DFT results

crystal; space group; case; theory; result
lithium chromium nitride (Li2CrN2); No. 137; -; r²SCAN; "density 3.31 g/cm³; energy above competing phases 199 meV/atom; cohesive energy 3.85 eV/atom; states at Fermi level 0.16 per eV per atom"
α-Ti; P63/mmc; -2.4% biaxial strain in the (0001) plane, other dimensions held; SevenNet-l3i5 (machine-learned potential); "energy relative to the unstrained cell 15.89 meV/atom; mean in-plane stress, positive in tension -6.353 GPa"
BeBrI; No. 46; -; LDA; calculated smallest direct gap 4.320 eV
ClHO; No. 148; -; r2SCAN+D4; density 1.38 g/cm³